Computed values

crystal  theory  remark  calculated slab gap [eV]
a-SiO2/largely crystalline HfO2 stack with a dipole layer of 75% Ca/25% Sr oxide  r2SCAN with HSE06's opening  a learned potential made the glass  4.729
a-SiO2/largely crystalline HfO2 stack with a dipole layer of 75% Sc/25% C oxide  r2SCAN with HSE06's opening  a learned potential made the glass  4.902